Calculated properties

## C$_4$H$_5$IN$_2$O in P$\bar{1}$, no. 2, -1.5% biaxial strain parallel to (010)
r²SCAN+D3(BJ) results
hole eff. mass (directional harmonic avg.): 3.159 m₀
energy difference ΔE with respect to the unstrained lattice: 0.463 meV atom⁻¹
direction-averaged in-plane stress σ$_{ip}$ (positive for tension): -0.434 GPa

## In3GaGe4O14 in R-3m
r²SCAN results
mean atomic volume: 10.3 A^3/atom

## Ca$_2$Zn$_6$In in P$\bar{3}$m1, no. 164
r²SCAN results
smallest zinc–zinc separation d$_{min}$: 2.55 Å
Zn–In nearest-neighbor distance: 2.81 Å
Ca–Zn nearest-neighbor distance: 3.15 Å

## Ba$_5$Os$_3$O$_{15}$Cl in P6$_3$cm, no. 185, 189Os Mössbauer spectrum
r²SCAN results
Os Mössbauer isomer shift with respect to the ¹⁸⁹Ir source: -2.24 mm/s